We ran r2SCAN with spin–orbit coupling on Ni₁₄IrPt in Amm2 and found that its total spin magnetisation (μ₀M_spin) is 0.72 T.
We ran r2SCAN with spin–orbit coupling on LaNi12 in I4/mmm and found that its total spin magnetisation (μ₀M_spin) is 0.52 T.
We ran r2SCAN with spin–orbit coupling on Cr₂Ni₃Rh₄ in C2/m and found that its total spin magnetisation (μ₀M_spin) is 0.15 T.
When CoCuP in P4/nmm is calculated with r2SCAN with spin–orbit coupling, the total spin magnetisation (μ₀M_spin) is 0.14 T.
We ran r2SCAN with spin–orbit coupling on Fe₄Rh₄Pd₅ in I4/m and found that its total spin magnetisation (μ₀M_spin) is 1.22 T.
We ran r2SCAN with spin–orbit coupling on Ni₅Pt in Cmmm and found that its total spin magnetisation (μ₀M_spin) is 0.74 T.
We ran r2SCAN with spin–orbit coupling on CoRuIr₃ in C2/m and found that its total spin magnetisation (μ₀M_spin) is 0.41 T.
When ZrVTe₄ in P2/m is calculated with r2SCAN with spin–orbit coupling, the total spin magnetisation (μ₀M_spin) is 0.10 T.
When MgFe₂Rh₃ in P4/mmm is calculated with r2SCAN with spin–orbit coupling, the total spin magnetisation (μ₀M_spin) is 1.28 T.
When Mn₂Ni₂GeSi in Pmc2₁ is calculated with r2SCAN with spin–orbit coupling, the total spin magnetisation (μ₀M_spin) is 0.97 T.
When Ni2PtAl in P4/mmm is calculated with r2SCAN with spin–orbit coupling, the total spin magnetisation (μ₀M_spin) is 0.21 T.
When MoMnCo₂ in P4/mmm is calculated with r2SCAN with spin–orbit coupling, the total spin magnetisation (μ₀M_spin) is 1.56 T.